{"formula": "rhombohedral Sn2Pt4MgSr", "sg": "R-3m, #166", "case": "+1.5% uniaxial strain along [0001]", "xc": "r2SCAN", "computed band gap [eV]": 0.00}